We ran DFT (r2SCAN) on Ti$_{2}$InLiO$_{6}$ in #26 and found that its density is 4.97 g/cm³, its energy above competing phases is 29 meV/atom and its cohesive energy is 5.83 eV/atom.

We ran DFT (r2SCAN) on AlBeB$_{4}$ in #191 and found that its density is 2.82 g/cm³, its energy above competing phases is 102 meV/atom, its cohesive energy is 5.33 eV/atom and its states at Fermi level is 0.11 per eV per atom.

When SnSeO in #144 is calculated with DFT (r2SCAN), the density is 4.666 g/cm³, the mean distance to the nearest neighbour is 2.147 Å, the lattice constant a is 6.170 Å, the lattice constant c is 6.919 Å and the mean distance from the Sn site to its 2 nearest neighbours is 1.969 Å.

We ran DFT (r2SCAN) on amorphous Hf$_{25}$Ni$_{55}$Zr$_{20}$ alloy (remark: a learned potential made the glass) and found that its density is 10.144 g/cm³ and its formation energy is -0.353 eV/atom.

When Co3Zn2 in P41212 is calculated with DFT (r2SCAN), the density is 8.52 g/cm³, the cohesive energy is 3.42 eV/atom and the states at Fermi level is 0.44 per eV per atom.

In experiments on Ni3As2 (tetragonal), the density is 7.86 g/cm³ (273 K). When trinickel diarsenide in #115 is calculated with DFT (r2SCAN), the density is 7.91 g/cm³, the energy above competing phases is 135 meV/atom, the cohesive energy is 4.10 eV/atom and the states at Fermi level is 0.78 per eV per atom.

We ran DFT (r2SCAN) on Mg3NbIr4 in I4/mmm and found that its density is 12.87 g/cm³, its mean distance to the nearest neighbour is 2.682 Å, its lattice constant a is 6.225 Å and its lattice constant c is 12.45 Å.

Experiment gives CaC2 (tetragonal, I4/mmm) a density of 2.22 g/cm³ (298 K). When calcium dicarbide in #2 is calculated with DFT (r2SCAN), the density is 2.43 g/cm³, the energy above competing phases is 97 meV/atom and the cohesive energy is 5.91 eV/atom.